First-principles data

With PBEsol+DMFT, we obtain for TiV2Ta3Ge3 [Amm2] a long-time d-shell moment in the paramagnet (maximum over sites) of 0.645 Bohr magnetons, a largest instantaneous d-shell magnetic moment of 1.948 Bohr magnetons and an effective mass enhancement of 1.391.
Calculations on InGaSb2 [I-42d] with r2SCAN + SOC (remark: The undoped crystal's own electrons and holes change the coefficient by 10 μV/K or more up to 10¹⁸ per cm³ at 300 K, up to 10¹⁹ at 600 K and up to 10¹⁹ at 900 K, and the second set's often at heavier doping and lower temperature too. Those values, of which some even have their sign reversed, hang on the gap, and on giving electrons and holes the same relaxation time. r2SCAN usually makes a gap too narrow. HSE06 gives these bands a gap of 0.39 eV) yield a Seebeck tensor component Saa at 300 K without doping of -108 μV/K, a Seebeck tensor component Saa at 600 K without doping of -91 μV/K, a Seebeck tensor component Saa at 900 K without doping of -130 μV/K, an undoped c-axis Seebeck coefficient at 300 K of -108 μV/K, an undoped c-axis Seebeck coefficient at 600 K of -87 μV/K and an undoped c-axis Seebeck coefficient at 900 K of -109 μV/K.
Calculations on Ag2AtCl2Cs [P2_1/m, monoclinic] with r2SCAN+rVV10 yield an energy above the convex hull of 2 meV per atom, a density ρ of 5.48 g/cm3 and a spin-orbit-corrected formation energy per atom of -1.035 eV per atom.
Calculations on Ag2GaS3 [Imm2, orthorhombic] with r2SCAN meta-GGA yield an elastic constant C11 of 89.1 GPa, an elastic constant C12 of 40.5 GPa, an elastic constant C13 of 56.8 GPa, an elastic constant C22 of 84.8 GPa, an elastic constant C23 of 61.8 GPa and an elastic constant C33 of 90.2 GPa.